According to r²SCAN, S$_{6}$Sn$_{7}$Te (space group R$\bar{3}$m) has a unit-cell volume (hexagonal axes, 42 atoms) of 1072 Å³.

According to GGA-PBEsol, AgCo$_{3}$Ru (space group R3m) has a unit-cell volume (hexagonal axes, 15 atoms) of 185.6 Å³.

At the GGA-PBEsol level, NiSi (space group Pmmn) shows a unit-cell volume of 45.29 Å³, a number of formula units Z of 2 and a volume per atom of 11.32 Å³.

At the r2SCAN+rVV10 level, Ag$_{2}$CdSnTe$_{4}$ (space group I$\bar{4}$2m) shows a unit-cell volume (16 atoms) of 533.9 Å³.

According to PET-OMat-S (machine-learned potential), Nb2NiPt3 (space group C2) has a unit-cell volume (12 atoms) of 185.9 Å³ and a volume per atom of 15.49 Å³.

According to PET-MAD-S 1.6 (machine-learned potential), diamond-cubic Ge (space group Fd-3m) has a unit-cell volume of 184.1 Å³ and a number of atoms in the cell of 8.

At the DFT-LDA level, Se$_{5}$Zr (space group Cmcm) shows a unit-cell volume of 598.6 Å³, a number of atoms in the cell of 24 and a volume per atom of 24.94 Å³.

According to PBE+D4, cubic CdSe (space group F$\bar{4}$3m) has a unit-cell volume (Z = 4) of 230.8 Å³.